TmCoC (space group P4_2/mmc, no. 131) was studied in r²SCAN, where its bulk modulus K equals 144 GPa.
Sr2ThAg2S5 (space group C2/m) was studied in SG4, where its bulk modulus K equals 53 GPa.
Within r²SCAN, Au2PtIn (space group P4/mmm, no. 123) is found to have a bulk modulus K of 160 GPa.
SmRh3B (space group Pm-3m) was studied in r²SCAN, where its bulk modulus K equals 190 GPa.
PtCu6Zn (space group P4/mmm, no. 123) was studied in GGA-PBEsol, where its bulk modulus K equals 175 GPa.
Within r²SCAN, Y4As3P (space group Cmmm, no. 65) is found to have a bulk modulus K of 83 GPa.
HfNi6Al (space group P4/mmm, no. 123) was studied in r²SCAN, where its bulk modulus K equals 201 GPa.
Within r²SCAN+rVV10, KLa2CuS4 (space group Cmcm) is found to have a bulk modulus K of 51 GPa.
Cs2PbC14Bi6 (space group Pm, no. 6) was studied in r²SCAN+rVV10, where its bulk modulus K equals 48 GPa.
TaNbCr4Mo2 (space group P-4m2) was studied in PET-OMat-S (machine-learned potential), where its bulk modulus K equals 220 GPa.
Within r²SCAN, Ti2CoIn (space group C2/m) is found to have a bulk modulus K of 111 GPa.
NiInSb (space group F-43m, no. 216) was studied in r²SCAN, where its bulk modulus K equals 94 GPa.